First-principles data

WMoNi8 (space group P4/m) by DFT-r2SCAN → crystallographic density Dx 10.97 g cm⁻³, signed distance to the hull of all other phases (positive above) 3 meV atom⁻¹, energy of cohesion 5.13 eV per atom, D(EF) 0.98 per eV per atom
tetragonal KZr2TeS3 (space group I4/mmm, #139) by r²SCAN+rVV10 → crystallographic density Dx 4.04 g cm⁻³, signed distance to the hull of all other phases (positive above) 80 meV atom⁻¹, energy of cohesion 5.11 eV per atom, D(EF) 0.47 per eV per atom
LiV2H4 (space group C2/m) by DFT-r2SCAN → crystallographic density Dx 3.40 g cm⁻³, signed distance to the hull of all other phases (positive above) 76 meV atom⁻¹, energy of cohesion 3.14 eV per atom, D(EF) 0.17 per eV per atom
cubic CdS (cadmium(II) sulfide) (space group Pm-3n, #223) by DFT-r2SCAN → crystallographic density Dx 3.81 g cm⁻³, signed distance to the hull of all other phases (positive above) 107 meV atom⁻¹, energy of cohesion 2.72 eV per atom [experiment: CdS (P63mc): cohesive energy = 538 kJ/mol (heats of formation); CdS (greenockite, hexagonal, P63mc): density = 4.82 g/cm³]
trigonal InAuB2C2 (space group P-3m1, #164) by rVV10 → crystallographic density Dx 7.745 g cm⁻³, average nearest-neighbor distance 2.010 angstrom, unit-cell parameter a 2.799 angstrom, c lattice constant 11.30 angstrom, average distance from the Au site to its 6 nearest neighbors 2.799 angstrom
KCuZnS2 (space group I-4m2) by r²SCAN+rVV10 → crystallographic density Dx 3.95 g cm⁻³, signed distance to the hull of all other phases (positive above) 15 meV atom⁻¹, energy of cohesion 3.49 eV per atom [experiment: KCuZnS2 (tetragonal, I4/mmm): density = 3.78 g/cm³ (calculated from X-ray cell)]
B2 YMg by DFT-PBEsol → crystallographic density Dx 3.545 g cm⁻³, average nearest-neighbor distance 3.254 angstrom, unit-cell parameter a 3.757 angstrom, average distance from the Mg site to its 8 nearest neighbors 3.254 angstrom [experiment: a = 3.79 Å (CsCl type, 298 K)]
orthorhombic Ba2PdF6 (space group Cmce, #64) by r²SCAN+rVV10 → crystallographic density Dx 5.10 g cm⁻³, signed distance to the hull of all other phases (positive above) -2 meV atom⁻¹, energy of cohesion 4.88 eV per atom
antiperovskite Sc3PbB by DFT-PBE → crystallographic density Dx 5.70 g cm⁻³, signed distance to the hull of all other phases (positive above) -21 meV atom⁻¹, energy of cohesion 4.84 eV per atom, D(EF) 0.28 per eV per atom
cubic Ba2TiPoO6 (space group Fm-3m, #225) by DFT-r2SCAN → crystallographic density Dx 7.05 g cm⁻³, energy of cohesion 5.46 eV per atom
tetragonal Sc3As2 (space group P4/mbm, #127) by DFT-PBE → crystallographic density Dx 4.76 g cm⁻³, signed distance to the hull of all other phases (positive above) 33 meV atom⁻¹, energy of cohesion 4.80 eV per atom, D(EF) 0.92 per eV per atom
triclinic As2O3 (diarsenic trioxide) (space group P-1, #2) by DFT (LDA) → crystallographic density Dx 4.10 g cm⁻³ [experiment: As2O3 (arsenolite, Fd-3m): density = 3.86 g/cm³ (298 K)]
orthorhombic TaFeGe (space group Pnma, #62) by DFT-r2SCAN → crystallographic density Dx 11.79 g cm⁻³, signed distance to the hull of all other phases (positive above) -30 meV atom⁻¹, energy of cohesion 5.78 eV per atom, D(EF) 0.44 per eV per atom
orthorhombic LaZn2 (space group Imma, #74) by DFT-PBE → crystallographic density Dx 6.60 g cm⁻³, energy of cohesion 2.52 eV per atom, D(EF) 0.94 per eV per atom
orthorhombic RaBaSiSeS3 (space group Pnma, #62) by r²SCAN+rVV10 → crystallographic density Dx 4.76 g cm⁻³, signed distance to the hull of all other phases (positive above) 7 meV atom⁻¹, energy of cohesion 4.80 eV per atom
NaLiCd2 (space group P4/mmm) by DFT-r2SCAN → crystallographic density Dx 4.91 g cm⁻³, energy of cohesion 1.34 eV per atom, D(EF) 0.343 per eV per atom
monoclinic Sr2Mn2CP2 (space group C2/m, #12) by DFT-r2SCAN → crystallographic density Dx 3.98 g cm⁻³, energy of cohesion 4.22 eV per atom, D(EF) 0.15 per eV per atom
c-Zr3N4 (space group I-43d) by DFT-r2SCAN → crystallographic density Dx 7.03 g cm⁻³, energy of cohesion 6.92 eV per atom [experiment: density = 7.15 g/cm³ (cubic (c-Zr3N4))]
LaZn2Al2 (space group I4/mmm) by DFT-r2SCAN → crystallographic density Dx 5.43 g cm⁻³, signed distance to the hull of all other phases (positive above) -53 meV atom⁻¹, D(EF) 0.31 per eV per atom
hexagonal KGe3TaO9 (space group P-6c2, #188) by DFT-r2SCAN → crystallographic density Dx 4.47 g cm⁻³, signed distance to the hull of all other phases (positive above) 12 meV atom⁻¹, energy of cohesion 5.49 eV per atom
hexagonal TiAl2 (space group P6/mmm, #191) by DFT-r2SCAN → crystallographic density Dx 3.54 g cm⁻³, signed distance to the hull of all other phases (positive above) 131 meV atom⁻¹, energy of cohesion 4.30 eV per atom, D(EF) 0.78 per eV per atom [experiment: TiAl2 (I41/amd): density = 3.512 g/cm³ (X-ray density)]
orthorhombic K2CuF5 (space group Pnma, #62) by DFT-r2SCAN → crystallographic density Dx 3.46 g cm⁻³, signed distance to the hull of all other phases (positive above) 22 meV atom⁻¹, energy of cohesion 3.69 eV per atom
cubic YZnIn6P8 (space group F-43m, #216) by DFT-r2SCAN → crystallographic density Dx 4.40 g cm⁻³, signed distance to the hull of all other phases (positive above) 170 meV atom⁻¹, energy of cohesion 3.33 eV per atom, D(EF) 0.47 per eV per atom
cubic CuTe (copper(II) telluride) (space group F-43m, #216) by r²SCAN+rVV10 → crystallographic density Dx 6.48 g cm⁻³, signed distance to the hull of all other phases (positive above) 38 meV atom⁻¹, energy of cohesion 3.35 eV per atom, D(EF) 0.71 per eV per atom [experiment: CuTe (Pmmn): density = 7.1 g/cm³, cohesive energy = 578 kJ/mol (heats of formation)]
rhombohedral LiLaSnP2 (space group R3m, #160) by DFT-r2SCAN → crystallographic density Dx 4.57 g cm⁻³, signed distance to the hull of all other phases (positive above) 27 meV atom⁻¹, energy of cohesion 4.06 eV per atom
cubic CaMgRhH6 (space group F-43m, #216) by DFT-r2SCAN → crystallographic density Dx 3.51 g cm⁻³, signed distance to the hull of all other phases (positive above) 64 meV atom⁻¹, energy of cohesion 3.02 eV per atom, D(EF) 0.20 per eV per atom
ZnBe4S5 (space group Imm2) by DFT-r2SCAN → crystallographic density Dx 2.83 g cm⁻³, signed distance to the hull of all other phases (positive above) 18 meV atom⁻¹, energy of cohesion 4.30 eV per atom
spinel trihafnium tetranitride by DFT-PBE → crystallographic density Dx 10.47 g cm⁻³, signed distance to the hull of all other phases (positive above) 12 meV atom⁻¹, energy of cohesion 7.34 eV per atom [experiment: Hf3N4 (cubic (c-Hf3N4), I-43d): density = 13.06 g/cm³]
orthorhombic BaMg2Pt (space group Cmcm, #63) by DFT-PBE → crystallographic density Dx 5.85 g cm⁻³, signed distance to the hull of all other phases (positive above) -39 meV atom⁻¹, energy of cohesion 3.19 eV per atom, D(EF) 0.57 per eV per atom
monoclinic Cs9I7 (space group C2/m, #12) by DFT-r2SCAN → crystallographic density Dx 3.23 g cm⁻³, energy of cohesion 2.45 eV per atom
orthorhombic Cs2AuCl4 (space group Cmmm, #65) by r²SCAN+rVV10 → crystallographic density Dx 4.35 g cm⁻³, signed distance to the hull of all other phases (positive above) 40 meV atom⁻¹, energy of cohesion 3.09 eV per atom
L12 LiAl3 by DFT-PBE → crystallographic density Dx 2.24 g cm⁻³, signed distance to the hull of all other phases (positive above) -6 meV atom⁻¹, energy of cohesion 3.07 eV per atom, D(EF) 0.33 per eV per atom